[r2SCAN+rVV10] 1L-MoS2/TaN(100) interface: monolayer–substrate separation = 2.668 Å, WF of the contact = 3.139 eV, vacuum level with the sheet relative to that without it = 1.419 eV
[r2SCAN+rVV10] C10H16N2S4 (P-1): electron band mass = 7.50 m0
[r2SCAN] Ta3N5 (Cmcm): direction-averaged coefficient of linear thermal expansion (CLTE) at 300 K = 4.1 ppm/K, mean coefficient of linear thermal expansion from 300 to 1000 K = 5.1 ppm/K, coefficient of thermal expansion at 300 K in the full quasiharmonic approximation = 4.2 ppm/K, mode-averaged Grüneisen parameter ⟨γ⟩ at T = 300 K = 1.33, rate of pressure rise with temperature at constant volume at 300 K = 3.1 MPa/K, zero-point volume expansion = 0.49 % of volume
[r2SCAN+rVV10] Mg(0001) (P6_3/mmc)/InSe(0001) (P6_3/mmc) interface: smallest cross-interface atomic separation = 2.86 Å, dipole-induced potential shift at the interface = -0.42 eV